Q: What does PBE give for W2MoO9 in Cmmm?
A: The cell volume V (Z = 2) is 369.5 Å³.

Q: What does HSE06 give for antiferroelectric sodium cyanide?
A: The cell volume V is 97.20 Å³, the number of atoms in the cell is 6 and the volume per atom is 16.20 Å³.

Q: What does PBEsol give for Mg$_{2}$Ga$_{3}$ in R-3m, rhombohedral?
A: The volume of the unit cell (hexagonal axes) is 280.9 Å³ and the number of atoms in the cell is 15.

Q: What does r²SCAN give for La$_{4}$AgZn$_{2}$Al in C2/m, monoclinic?
A: The volume of the conventional unit cell (48 atoms) is 1305 Å³.

Task: estimate the HSE06 result for Sr$_{2}$La$_{2}$N$_{3}$H in R-3m, rhombohedral.
Answer: volume of the conventional unit cell (hexagonal axes) 457.2 Å³ and number of atoms in the cell 24

Task: estimate the r²SCAN result for PdCuAuZn in P4/nmm, tetragonal.
Answer: unit cell volume 114.0 Å³ and number of atoms in the cell 8

Task: estimate the r²SCAN result for rorisite (CaFCl) in P4/nmm.
Answer: unit cell volume 103.0 Å³ and number of formula units Z 2

Task: estimate the r²SCAN result for LiBiMgF$_{6}$ in P-31c, trigonal.
Answer: cell volume V (18 atoms) 226.8 Å³